According to GGA-PBEsol, orthorhombic GaNVZr$_2$ in Cmc2$_1$ has a unit-cell volume (Z = 4) of 299.2 Å³.
According to HSE06 hybrid DFT, orthorhombic CdSe in Pmmn has a cell volume V (Z = 6) of 380.4 Å³ and a volume per atom of 31.70 Å³.
According to r²SCAN+U, CoAuO2 in P63/mmc has a volume of the unit cell (8 atoms) of 87.84 Å³.
According to r2SCAN meta-GGA, tetragonal NbPd$_{12}$Ti$_3$ in P4/mmm has a cell volume V (16 atoms) of 238.7 Å³.
At the RPBE level, hexagonal LaCl3 in P63/m shows a unit-cell volume of 230.0 Å³, a number of formula units Z of 2 and a volume per atom of 28.75 Å³.
According to r²SCAN+U, monoclinic Mo$_{32}$O$_{47}$ in C2 has a conventional cell volume (158 atoms) of 1915 Å³.
At the HISS level, trigonal C$_4$Si$_2$TiW in P3m1 shows a volume of the conventional unit cell of 91.20 Å³ and a number of atoms in the cell of 8.
According to GGA-PBEsol, rhombohedral Ca$_3$O$_6$W in R$\bar{3}$ has a volume of the conventional unit cell (hexagonal axes) of 826.3 Å³, a number of formula units Z of 6 and a volume per atom of 13.77 Å³.
At the r2SCAN meta-GGA level, Ga2Si in Pmna shows a cell volume of 1423 Å³ and a number of formula units Z of 24.
According to r²SCAN+U, rhombohedral F$_6$HgMo in R$\bar{3}$ has a conventional cell volume (hexagonal axes, Z = 3) of 360.2 Å³.
At the PET-OMat-S (machine-learned potential) level, monoclinic AgAuLa$_4$Rh$_4$ in C2/m shows a volume of the conventional unit cell of 475.4 Å³, a number of formula units Z of 2 and a volume per atom of 23.77 Å³.
At the GGA-PBE level, tetragonal LaO$_4$Ta in P$\bar{4}$m2 shows a unit-cell volume of 76.79 Å³ and a number of atoms in the cell of 6.